First-principles data

When SnSi3 (space group P3m1, trigonal) is calculated with DFT-PBEsol, the cell volume V is 93.02 Å³ and the number of formula units Z is 1.

We ran r2SCAN+rVV10 on Tl2Ca(CO3)2 (space group R-3m, rhombohedral) and found that its unit cell volume (hexagonal axes, Z = 3) is 478.2 Å³ and its volume per atom is 14.49 Å³.

We ran DFT-PBEsol on Mn2Cu9Sb (space group P4/mmm, tetragonal) and found that its conventional cell volume is 152.1 Å³, its number of atoms in the cell is 12 and its volume per atom is 12.67 Å³.

When NiIr8 (space group I4/mmm, tetragonal) is calculated with DFT-r2SCAN, the cell volume (18 atoms) is 249.7 Å³.

When Zr2Hf2CoIrSi4 (space group C222, orthorhombic) is calculated with MACE-MPA-0 (machine-learned potential), the unit cell volume (Z = 2) is 333.8 Å³.

When LaPd2Sb2 (space group P4/nmm, tetragonal) is calculated with DFT (LDA), the unit cell volume is 218.6 Å³, the number of formula units Z is 2 and the volume per atom is 21.86 Å³.

We ran DFT-r2SCAN on YRuIrSi2 (space group I-4m2) and found that its unit cell volume is 164.5 Å³ and its number of formula units Z is 2.

We ran SevenNet-l3i5 (machine-learned potential) on ZrNb5Ir2 (space group P-4m2) and found that its volume of the unit cell (Z = 1) is 142.2 Å³ and its volume per atom is 17.77 Å³.

We ran MACE-MPA-0+D3(BJ) (machine-learned potential) on Ba2Pd2SeS3 (space group C2) and found that its unit cell volume is 812.1 Å³ and its number of formula units Z is 4.

We ran DFT-r2SCAN on trimolybdenum phosphide (Mo3P) (space group I-42m, tetragonal) and found that its volume of the unit cell (Z = 8) is 462.4 Å³ and its volume per atom is 14.45 Å³.

When WAlO4 (space group Cmmm, orthorhombic) is calculated with DFT-r2SCAN, the unit cell volume (12 atoms) is 119.2 Å³.

When CaIn2 (space group P6_3/mmc, hexagonal) is calculated with DFT-r2SCAN, the unit-cell volume is 161.9 Å³, the number of atoms in the cell is 6 and the volume per atom is 26.98 Å³.

When CoO2 (space group I4/m) is calculated with DFT-r2SCAN, the cell volume is 248.4 Å³ and the number of atoms in the cell is 24.

When ordered Hf0.5Zr0.5O2 (space group P-4m2, tetragonal) is calculated with SevenNet-0+D3(BJ) (machine-learned potential), the unit cell volume (6 atoms) is 67.39 Å³ and the volume per atom is 11.23 Å³.

We ran DFT-PBEsol on KLiSeO4 (space group F-43m) and found that its cell volume (28 atoms) is 525.8 Å³.

We ran rVV10 on Ge2H4O2SSe (space group Pc, monoclinic) and found that its unit-cell volume is 295.2 Å³ and its number of atoms in the cell is 20.

We ran DFT-r2SCAN on CsSbI6 (space group R-3m, rhombohedral) and found that its conventional cell volume (hexagonal axes) is 1091 Å³ and its number of atoms in the cell is 24.

When V2O2N (space group C2/m) is calculated with DFT-r2SCAN, the cell volume is 215.6 Å³, the number of formula units Z is 4 and the volume per atom is 10.78 Å³.

When Ca2GaSnN (space group P2_1/m, monoclinic) is calculated with DFT-HSE06, the cell volume V is 225.4 Å³ and the number of atoms in the cell is 10.

We ran rVV10 on C8O4S2 (space group Pca21) and found that its unit-cell volume is 781.9 Å³ and its number of atoms in the cell is 56.

When ordered Ga0.5Al0.5Te (space group P-6m2, hexagonal) is calculated with DFT-r2SCAN, the unit cell volume (8 atoms) is 258.4 Å³ and the volume per atom is 32.30 Å³.

When Cu3Co3O8 (space group Imm2) is calculated with DFT-r2SCAN, the unit cell volume (28 atoms) is 268.2 Å³ and the volume per atom is 9.580 Å³.

We ran DFT-r2SCAN on Mg4Au (space group P2_13, cubic) and found that its unit cell volume (Z = 4) is 397.0 Å³.

We ran DFT-PBEsol on Cs2HgBr (space group Cmcm, orthorhombic) and found that its conventional cell volume is 778.1 Å³ and its number of formula units Z is 4.